DFT results

Crystal & Symmetry & System & Theory & Remark & Result \\
\hline
Ti6ZnSe2 & P-62m, no. 189 & - & r²SCAN & - & ⟨V_Bader⟩(Ti) 12.9 Å^3; ⟨V_Bader⟩(Zn) 20.1 Å^3; ⟨V_Bader⟩(Se) 23.3 Å^3 \\
Rb5Co2O4 & P-1, no. 2 & - & r²SCAN & - & m_e* 29.00 mₑ \\
Ca2PI & R-3m, no. 166 & evaluated at temperature T = 600 K & r2SCAN+rVV10 & - & lattice component of thermal conductivity (κ_l) 1.4 W m⁻¹ K⁻¹; phonon thermal conductivity of the isotopically pure crystal 1.4 W m⁻¹ K⁻¹; lattice contribution to the thermal conductivity with 100 nm grains 1.2 W m⁻¹ K⁻¹; phonon thermal diffusivity 1.0 mm²/s; isochoric heat capacity Cv 1.40 MJ/(m³ K); heat-capacity-weighted relative anharmonic linewidth (% of phonon frequency) 4.2 \\
CsAc(SO4)2 & P21/m & - & HSE & - & calculated minimum vertical gap between the valence and conduction bands 7.62 eV; calculated band-gap energy (incl. SOC) 7.56 eV; calculated lowest direct bandgap including spin-orbit interaction 7.62 eV \\
MgB4 (100) with a Mo2N (100) overlayer & - & - & r2SCAN+rVV10 & - & shortest interatomic distance across the interface 1.57 Å \\
Tc(SO4)2 & C2/c, no. 15 & - & r2SCAN+rVV10 & - & ⟨V_Bader⟩(Tc) 11.5 Å^3; ⟨V_Bader⟩(S) 3.7 Å^3; ⟨V_Bader⟩(O) 15.4 Å^3 \\
La2Cu2O5 & C2/m, no. 12 & - & r²SCAN & - & pressure derivative of the band gap 2.9 meV/GPa; calculated band gap volume deformation potential -0.35 eV; calculated rate of change of the minimum vertical gap with the natural logarithm of volume -0.60 eV; logarithmic derivative of the magnetic moment with respect to volume 0.01; bulk modulus (K) 118 GPa \\
FeRh2Ir & Cm, no. 8 & - & r²SCAN & - & electronic density of states N(E_F) with SO coupling 0.85 per eV per atom; binding energy per atom relative to free atoms (SOC included) 5.48 eV/atom \\
Ta2O5-Al2O3-HfO2 glass (29.1 mol% HfO2 and 16.2 mol% Al2O3, balance Ta2O5) & - & - & r2SCAN+rVV10 & a learned potential made the glass & harmonic heat capacity at 500 K 0.376 J/(g K); harmonic heat capacity at 600 K 0.390 J/(g K) \\
Na2LiTiCl6 & P1 & - & r2SCAN+U & - & effective valence band density of states (300 K) 5.1e+20 per cm³; energy offset ΔE to the next same-spin valence band 1.63 eV; ΔE to VB top of opposite spin 1.71 eV \\
KRbTe & F-43m & - & WC & - & Voigt-Reuss-Hill Poisson ratio ν_VRH 0.304; isotropic aggregate V_P 2.737 km s⁻¹; transverse wave speed c_T in a polycrystalline solid 1.453 km s⁻¹; Debye temperature Θ_D from the average sound velocity 133.4 K \\
β-CrPO4 & - & neutral vacancy on the P sublattice (VP), under phosphorus-rich conditions & r2SCAN+U & - & formation energy of the unrelaxed defect 14.63 eV; net moment change 1 μB \\
β1-K2UF6 & - & - & GGA-PBEsol & - & maximum spin magnetic moment on a single atom 1.671 μB \\
BaAc2Pu3Te6 & C2/m, no. 12 & - & r2SCAN+rVV10 & - & heat of formation -1.66 eV/atom \\
K2CrSe3 & C2/c, no. 15 & - & r2SCAN+rVV10 & - & Cr magnetic moment 2.22 μB \\
Ti6RuTe2 & P-62m, no. 189 & - & mBEEF & - & DOS within ~0.2 eV of E_F 0.917 states/eV per atom \\